| compound | symmetry | system | functional | longitudinal elastic modulus (AMSET input) [GPa] |
|---|---|---|---|---|
| HfPbS₃ | Pnma | temperature: 300, carriers: holes, doping: 19 | strained cells' stresses (r2SCAN+rVV10) | 72 |
| CdCu₂SiTe₂Se₂ | Fmm2 | - | strained cells' stresses (r2SCAN+rVV10) | 93 |
| CdBeSe2 | I-42d | temperature: 600, bands: hse06, carriers: electrons, doping: 19 | strained cells' stresses (r2SCAN) | 103 |